Computed values

Cu9Au2Pt (P-3m1, trigonal) was studied in PET-MAD-S 1.6 (machine-learned potential), where its unit-cell volume equals 154.5 Å³, its number of atoms in the cell equals 12 and its volume per atom equals 12.88 Å³. Within r2SCAN+SOC, Zr4SiGe7 (Cm, monoclinic) is found to have a cell volume (24 atoms) of 433.3 Å³. Sn5Cu6 (C2/c, monoclinic) was studied in optB86b-vdW, where its unit cell volume equals 788.9 Å³ and its number of atoms in the cell equals 44. Within r2SCAN+rVV10, IrTiMg2K4O6F6 (I4/mmm, tetragonal) is found to have a unit cell volume of 484.4 Å³ and a number of atoms in the cell of 40. Within rev-vdW-DF2, ZrMo6O20 (C2) is found to have a conventional cell volume of 1555 Å³ and a number of atoms in the cell of 108. TiAg2Se3 (Imm2, orthorhombic) was studied in PBEsol, where its unit-cell volume equals 299.2 Å³ and its number of formula units Z equals 2. Within r2SCAN, Sn4WC5 (P3m1, trigonal) is found to have a unit cell volume of 154.3 Å³ and a number of atoms in the cell of 10. Within r2SCAN, MoV2 (P-3m1, trigonal) is found to have a cell volume of 42.00 Å³ and a number of atoms in the cell of 3. Within PET-OMat-S (machine-learned potential), MgSnN2 (R-3m) is found to have a unit cell volume (hexagonal axes) of 138.6 Å³ and a number of atoms in the cell of 12. Within CHGNet 0.3.0 (machine-learned potential), delafossite CuScO2 (R-3m, rhombohedral) is found to have a unit-cell volume (hexagonal axes, 12 atoms) of 156.4 Å³ and a volume per atom of 13.04 Å³. RhNa2F6 (P42/mnm, tetragonal) was studied in r2SCAN, where its volume of the conventional unit cell (18 atoms) equals 247.1 Å³ and its volume per atom equals 13.73 Å³. Within MACE-MPA-0 (machine-learned potential), Pt2Ir2GeSi3 (Pm) is found to have a unit cell volume (8 atoms) of 121.6 Å³. Within PBEsol, GaN4 (C2/m, monoclinic) is found to have a conventional cell volume of 94.02 Å³ and a number of formula units Z of 2. Within r2SCAN, TaInSr2O6 (R32, rhombohedral) is found to have a unit cell volume (hexagonal axes, Z = 6) of 811.8 Å³. In4YbBa (P-6m2, hexagonal) was studied in PBE, where its unit-cell volume (6 atoms) equals 183.5 Å³ and its volume per atom equals 30.59 Å³. Within r2SCAN, RbPH2 (C2/c, monoclinic) is found to have a unit-cell volume (16 atoms) of 361.8 Å³. Within HSE06, NiRh2Zn3 (P4/mmm) is found to have a volume of the conventional unit cell of 77.34 Å³ and a number of formula units Z of 1. Within PBEsol, AlIn2AsSb2 (P3m1, trigonal) is found to have a volume of the unit cell (12 atoms) of 366.4 Å³. Within EAM (force field), Ni4ZrMg (F-43m, cubic) is found to have a unit cell volume of 333.6 Å³ and a number of formula units Z of 4. ScLuS2Br2 (Pmm2, orthorhombic) was studied in HSE06+D3, where its unit-cell volume equals 166.6 Å³ and its number of atoms in the cell equals 6. Within r2SCAN+rVV10, LaHSe (P63/mmc, hexagonal) is found to have a unit cell volume of 117.4 Å³ and a number of atoms in the cell of 6. Zr2HfN3 (P2/m, monoclinic) was studied in r2SCAN, where its volume of the unit cell equals 142.9 Å³, its number of formula units Z equals 2 and its volume per atom equals 11.91 Å³. Within PBE, Mn3AlC (Pm-3m) is found to have a unit cell volume of 55.26 Å³, a number of atoms in the cell of 5 and a volume per atom of 11.05 Å³. Within PBEsol, α-cristobalite SiO2 (P43212) is found to have a volume of the conventional unit cell (Z = 4) of 179.2 Å³.